When MoTeO6 (space group No. 148) is calculated with a learned potential, harmonic, at constant volume, without any electrons' part, on a structure that the potential relaxed and DFT didn't, the harmonic heat capacity at 298 K by a learned potential is 144.0 J/(mol K). We ran r2SCAN meta-GGA on CeRhAsN (space group P4/nmm) and found that its energy above hull is 0.0 meV/atom, its cohesive energy is 5.54 eV/atom, its states at Fermi level is 0.62 per eV per atom, its unenhanced Sommerfeld coefficient is 5.88 mJ/(mol K²) and its density is 8.02 g/cm³. We ran r2SCAN meta-GGA on L21 InPd2Gd and found that its energy above hull is 30 meV/atom, its cohesive energy is 4.46 eV/atom, its states at Fermi level is 0.52 per eV per atom, its unenhanced Sommerfeld coefficient is 4.92 mJ/(mol K²) and its density is 10.27 g/cm³. We ran PBEsol+DMFT on Co2ZrEr (space group No. 225) ((110) plane strained biaxially by -3%) and found that its electronic heat capacity coefficient γ is 13.348 mJ/(mol K²). When ZnPt(CN)4 (space group P42/mcm) is calculated with r2SCAN meta-GGA, the vibrational entropy (50 K) is 34 J/(mol K), the vibrational entropy (100 K) is 80 J/(mol K), the vibrational entropy (200 K) is 162 J/(mol K), the vibrational entropy (298 K) is 226 J/(mol K), the vibrational entropy (600 K) is 362 J/(mol K) and the vibrational entropy (1000 K) is 473 J/(mol K). When ZnIrHfMg (space group No. 216) is calculated with r2SCAN meta-GGA, the energy above hull is 76 meV/atom, the cohesive energy is 4.71 eV/atom, the states at Fermi level is 0.51 per eV per atom, the unenhanced Sommerfeld coefficient is 4.84 mJ/(mol K²), the density is 11.58 g/cm³ and the formation energy with spin-orbit coupling is -0.540 eV/atom. We ran r2SCAN meta-GGA on the NiSn IMC and found that its volume change on forming from the elements is -10.7 %, its heat of formation is -52.6 kJ/mol, its energy above competing phases is -3.6 kJ/mol, its Young's modulus is 144 GPa, its bulk modulus is 125 GPa and its shear modulus is 55 GPa. We ran PBEsol+DMFT on Zn3Mo (space group No. 221) and found that its electronic heat capacity coefficient γ is 3.076 mJ/(mol K²).